Within r2SCAN meta-GGA, triclinic Ca5(AsO4)3F apatite is found to have an energy spacing of the two uppermost valence bands of 0.00 eV.
BeSe2 (Pnnm) (at 4 gigapascals) was studied in HSE06 hybrid DFT, where its calculated smallest valence-to-conduction band gap at the same k-point equals 1.239 eV.
Within r²SCAN+SOC, BaAg2SiTe2Se2 (C2) is found to have a spin-splitting energy ΔE (VB) of 1 meV, a valence-band spin-splitting coefficient α of 0.15 eV Å, a conduction band spin-splitting energy of 6 meV and a spin-splitting coefficient αCB of 0.25 eV Å.
Hg2GeBi4 (I4/mmm) was studied in r²SCAN+rVV10, where its cell volume per atom equals 29 Å^3/atom.
Within HSE06, on the structure from r²SCAN, Gd6WO12 (R-3) is found to have an ε_inf of 4.14.
Within r2SCAN meta-GGA, La2CoSi2 (C2/m) is found to have a nearest-neighbour bond length d(Co–Si) of 2.30 Å and a nearest-neighbour bond length d(La–Si) of 2.95 Å.
Within r2SCAN meta-GGA, La2MgIr2 (C2/c) is found to have an average net Bader charge per La atom of 1.33 e, an average net Bader charge per Mg atom of 1.37 e and an average net Bader charge per Ir atom of -2.01 e.
Within r²SCAN+rVV10, Tl2Sc2USe6 (C2/m) is found to have a heat of formation of -1.5 eV/atom.
Within r2SCAN meta-GGA, Ni12Ge3Sb (P4/mmm) is found to have a cell volume per atom of 11 Å^3/atom.
C21H17NO (P21) was studied in r²SCAN+rVV10 shifted to the HSE06 gap, where its zero-frequency electronic refractive index equals 1.87, its ε_inf equals 3.49, its 589 nm refractive index equals 1.94, its birefringence in the long-wavelength limit equals 0.267, its refractive-index anisotropy at 589 nm equals 0.343 and its Abbe number (νd) equals 15.
Within r²SCAN+U, LaFeF6 (P21/m) is found to have a maximum on-site magnetic moment of 4.05 μ_B, a μ0M of 0.00 T and a FM stabilisation energy against the most favourable competing order of -52.1 meV per magnetic atom.
CaRhF6 (P312) was studied in r2SCAN meta-GGA, where its G-modulus equals 16.6 GPa, its Young's modulus E equals 44.6 GPa, its Poisson's ratio σ equals 0.34, its crystallographic density Dx equals 3.72 g cm⁻³, its bulk modulus equals 44.4 GPa and its universal anisotropy index A^U equals 5.6.